Simulation summary

Ti2NbMoN2 (space group P4mm, #99) by WC (remark: doubtful: it includes the strain energy of another functional's geometry) → energy of mixing from TiMoN and TiNbN in the P4/nmm structure 36.76 meV/atom